Simulation summary

r²SCAN+rVV10 gives GaBF4 (Pbcn, #60) a formation energy of -2.63 eV atom⁻¹.
r2SCAN gives LaFe3CoB4 (Pc) (no spin) a formation energy of -0.27 eV atom⁻¹.
r2SCAN predicts that Li3S2 (P-3m1) has a formation energy of -1.28 eV atom⁻¹.
r2SCAN gives MgV4O5 (I4/m, #87) a formation energy of -2.36 eV atom⁻¹.
r2SCAN gives Ba2BiPaO6 (R-3) a formation energy of -2.97 eV atom⁻¹.
r2SCAN predicts that TmAu3 (Pmmn, #59) has a formation energy of -0.78 eV atom⁻¹.
vdW-DF-cx predicts that K6AsOBr (F-43m, #216) has a formation energy of -0.90 eV atom⁻¹.
r2SCAN gives PrBiO3 (Pnma, #62) a formation energy of -2.32 eV atom⁻¹.